Simulation summary

When BaSr2Pd6Sn3 (space group C2/m) is calculated with PET-MAD-S 1.6 (machine-learned potential), the unit cell volume (Z = 2) is 591.4 Å³. We ran N12 on ScHf3N4 (space group Pm-3m) and found that its cell volume V is 88.61 Å³ and its number of formula units Z is 1. We ran r²SCAN+D4 on AlTeBr3Cl4 (space group P3) and found that its cell volume (9 atoms) is 306.0 Å³ and its volume per atom is 34.00 Å³. When HgNa$_{2}$GeTe$_{4}$ (space group I$\bar{4}$2m) is calculated with HSE06, the unit cell volume is 486.4 Å³ and the number of atoms in the cell is 16. When tetragonal BaCaTi2O6 (space group P4/mmm) is calculated with rigid-ion Morse (force field), the unit cell volume (10 atoms) is 121.1 Å³ and the volume per atom is 12.11 Å³. When SrPtIn4 (space group Cmcm) is calculated with r2SCAN, the unit cell volume is 590.2 Å³ and the number of atoms in the cell is 24. We ran TM on Ti$_{2}$SrN$_{3}$ (space group Immm) and found that its conventional cell volume (Z = 2) is 150.6 Å³. When Zn$_{2}$SSe (space group P3m1) is calculated with Stillinger-Weber (force field), the cell volume is 256.3 Å³, the number of formula units Z is 3 and the volume per atom is 21.36 Å³. When PtZrSSe$_{3}$ (space group Cm) is calculated with rev-vdW-DF2, the volume of the unit cell is 270.1 Å³ and the number of atoms in the cell is 12. We ran r2SCAN on CaAg4Al8Si (space group P4mm) and found that its volume of the unit cell (14 atoms) is 263.8 Å³. When TlBr$_{2}$ (space group Pnna) is calculated with optB86b-vdW, the unit cell volume (Z = 8) is 855.1 Å³ and the volume per atom is 35.63 Å³. When Sn$_{3}$AuZr$_{5}$ (space group P6$_{3}$/mcm) is calculated with PBE, the volume of the conventional unit cell (Z = 2) is 396.2 Å³. When Sb$_{4}$SiSe$_{8}$ (space group F$\bar{4}$3m) is calculated with MS2, the volume of the unit cell is 1506 Å³ and the number of formula units Z is 4. When ordered Sn$_{0.25}$Si$_{0.75}$O$_{2}$ (space group C2/m) is calculated with PBEsol, the conventional cell volume is 212.3 Å³ and the number of atoms in the cell is 24. When Lu$_{4}$O$_{4}$H$_{3}$F (space group Pm) is calculated with HSE06, the unit cell volume (Z = 1) is 144.6 Å³ and the volume per atom is 12.05 Å³. We ran r2SCAN on Fe$_{3}$Y$_{2}$S$_{6}$ (space group C2/m) and found that its cell volume V is 443.1 Å³ and its number of formula units Z is 2. When MoVSi$_{4}$ (space group C2/m) is calculated with PBEsol, the cell volume V is 154.8 Å³ and the number of atoms in the cell is 12. When BeHCl (space group Cmc2$_{1}$) is calculated with r²SCAN+rVV10, the unit-cell volume (Z = 4) is 170.2 Å³. We ran PBEsol on AlGa7N8 (space group P3m1) and found that its cell volume is 180.0 Å³, its number of formula units Z is 1 and its volume per atom is 11.25 Å³. When TlBr (space group Cmcm) is calculated with PET-OMAD-S (machine-learned potential), the unit cell volume (Z = 4) is 256.5 Å³. When Ta2VO6 (space group C2/m) is calculated with SevenNet-l3i5 (machine-learned potential), the unit cell volume (18 atoms) is 234.1 Å³. We ran r2SCAN on Ru$_{7}$Ge (space group Cmmm) and found that its volume of the conventional unit cell is 219.2 Å³ and its number of atoms in the cell is 16. When ScLaO$_{3}$ (space group R3c) is calculated with r2SCAN, the volume of the conventional unit cell (hexagonal axes, Z = 6) is 400.2 Å³. When FeRe$_{3}$ (space group P6$_{3}$/mmc) is calculated with r2SCAN, the cell volume is 110.6 Å³ and the number of formula units Z is 2. When Na$_{5}$IO$_{6}$ (space group C2/m) is calculated with PBE, the volume of the conventional unit cell is 310.8 Å³ and the number of formula units Z is 2. We ran MACE-MPA-0 (machine-learned potential) on Ge$_{7}$Si (space group C2/m) and found that its cell volume is 733.2 Å³, its number of formula units Z is 4 and its volume per atom is 22.91 Å³. We ran PET-OMat-S (machine-learned potential) on CrLuB$_{4}$ (space group Cmmm) and found that its volume of the unit cell (24 atoms) is 225.6 Å³. We ran PBEsol on K2SrCr2O8 (space group R-3m) and found that its cell volume V (hexagonal axes) is 574.4 Å³, its number of atoms in the cell is 39 and its volume per atom is 14.73 Å³. When Al3As2Sb (space group Cm) is calculated with PBE+D4, the unit cell volume is 596.3 Å³, the number of atoms in the cell is 24 and the volume per atom is 24.84 Å³. When rocksalt LaAs (space group Fm$\bar{3}$m) is calculated with PBEsol, the unit cell volume (Z = 4) is 228.2 Å³ and the volume per atom is 28.52 Å³. We ran r2SCAN on Lu6WO12 (space group R-3) and found that its cell volume V (hexagonal axes) is 727.8 Å³ and its number of formula units Z is 3. When GaInF$_{4}$ (space group Pnma) is calculated with r2SCAN, the cell volume is 399.4 Å³, the number of formula units Z is 4 and the volume per atom is 16.64 Å³.